Crystal; Symmetry; experimental value; Functional; vib. entropy (50 K) [J/(mol K)]; vib. entropy (100 K) [J/(mol K)]; vib. entropy (200 K) [J/(mol K)]; vib. entropy (298 K) [J/(mol K)]; vib. entropy (600 K) [J/(mol K)]; vib. entropy (1000 K) [J/(mol K)]
tetragonal GaNi2Ti2Sb; I-42d, tetragonal; -; r2SCAN; 8.4; 42.0; 113.4; 165.6; 265.2; 340.8
aluminum (Al); -; standard entropy = 28.3 J/(mol K) (298.15 K); r2SCAN; 0.8; 5.3; 16.3; 24.8; 41.2; 53.7
YCuF5; C2/c; -; r2SCAN; 16.1; 54.6; 127.4; 183.4; 295.4; 382.9
triclinic MoNdBa2O6; P-1, triclinic; -; r2SCAN+U; 30; 90; 194; 273; 431; 554
olivine ZnTm2S4; -; -; r2SCAN; 28.0; 77.7; 164.5; 226.1; 343.0; 430.5
trigonal calcium antimonide (Ca3Sb2); P-3m1, trigonal; Ca3Sb2 (phase not stated): standard entropy = 157.4 J/(mol K) (298 K); r2SCAN+rVV10; 29.0; 79.0; 151.5; 198.5; 284.0; 347.5
cubic Ni16Hf6Ge7; Fm-3m, cubic; -; r2SCAN; 64; 267; 638; 899; 1386; 1752
rhombohedral Fe3Ti2Sb2; R3m, rhombohedral; -; r2SCAN; 10.5; 50.4; 134.4; 196.0; 312.2; 400.4
CrPO4; Imma; -; r2SCAN+U; 2.4; 13.2; 45.6; 78.0; 156.6; 225.6
orthorhombic AlNaK2P2; Ibam, orthorhombic; -; r2SCAN+rVV10; 17.4; 60.0; 134.4; 187.2; 286.8; 362.4
cubic Mg2Na2P3O9N; P2_13, cubic; -; r2SCAN; 15; 63; 173; 272; 502; 699
ZnAlON; Pmc21; -; r2SCAN; 2.8; 14.0; 40.0; 64.4; 120.8; 168.8